crystal & symmetry & system & functional & remark & result \\
\hline
BaCaAsF & P4/nmm & (101) surface, 8.4 Å film & r2SCAN meta-GGA & doubtful: the cells may differ in a second way, such as a distortion that only some of them made, so their differences needn't come from the stated change & VBM depth below vacuum 3.5 eV \\
MgFeRhO4 & P4122 & at 300 K & r2SCAN+U & - & frequency ω at which the normalized cumulative κL reaches 50% 71 cm⁻¹; frequency ω at which the normalized cumulative κL reaches 90% 132 cm⁻¹ \\
(001) LaMgNi2 surface & Pmma, #51 & without spin polarization & r2SCAN meta-GGA & - & work function 3.5 eV \\
InGaAlSb3 & Cm, #8 & [001] axis strained uniaxially by -1.5% & GGA-PBEsol & - & E_strain 1.042 meV/atom; σ_uniaxial (tensile > 0) -0.715 GPa \\
Na2CeGeTe4 & P2/m, #10 & - & r2SCAN+rVV10 & - & per-atom electron population of the occupied Ce(5d) states 2.2; per-atom electron population of the occupied Ce(4f) states 1.1; band center ε_4f − E_VBM of occupied Ce states -0.84 eV; per-atom electron population of the occupied Ge(4s) states 1.9; band center ε_4s − E_VBM of occupied Ge states -6.67 eV; per-atom electron population of the occupied Ge(4p) states 2.0 \\
BaSr2SnN & P4/mmm, #123 & - & r2SCAN+rVV10 & - & Ba local moment 0.03 μB; N local moment 0.34 μB \\
Cs3ReF8 & P63mc, #186 & - & r2SCAN meta-GGA & - & shortest Re–F distance 1.94 Å; shortest Cs–F distance 2.99 Å \\
W2MoSe3STe2 & P1, #1 & ordered, space group P1, 38% unlike pairs & PET-OMat-S+D3(BJ) (machine-learned potential) & - & cell volume per atom 21 Å^3/atom \\
Cu2ZnSnTe2Se2 & C2 & at 300 K & r2SCAN+rVV10 & - & upper cut-off frequency enclosing 50% of the integrated spectral thermal conductivity κ(ω) for 100 nm grains 45 cm⁻¹; upper cut-off frequency enclosing 90% of the integrated spectral thermal conductivity κ(ω) for 100 nm grains 92 cm⁻¹ \\
LuRuSn & P4/nmm, #129 & - & HSE12s & without LO-TO splitting & top zone-centre optical mode 229 cm⁻¹ \\
Sr2CaLaIr & P4/mmm, #123 & - & r2SCAN meta-GGA & - & ρλ along the worst axis 31.0 ×10⁻¹⁶ Ω m² \\
LuAsTe & P4/nmm, #129 & - & HSE06 hybrid DFT & without LO-TO splitting & top zone-centre optical mode 157 cm⁻¹ \\
ScNiGa5 & P4/mmm, #123 & neutral vacancy on the Ni sublattice, 28-atom supercell, referenced to the pure elements & SevenNet-l3i5 (machine-learned potential) & - & formation enthalpy 1.3 eV \\
(102) Ba3Lu2O6 surface & I4/mmm, #139 & - & r2SCAN meta-GGA & - & surface energy γ 0.8 J/m2 \\
TlV(SO4)2 & R-3, #148 & - & r2SCAN+U & - & per-atom electron population of the occupied S(3p) states 1.2; band center ε_3p − E_VBM of occupied S states -7.50 eV; per-atom electron population of the occupied O(2p) states 4.9; band center ε_2p − E_VBM of occupied O states -4.23 eV \\
Ti4CrTc5 & P4/mmm, #123 & - & r2SCAN meta-GGA & - & reflectance dip wavelength 560 nm; reflectance at the local minimum of the reflection spectrum 54 % \\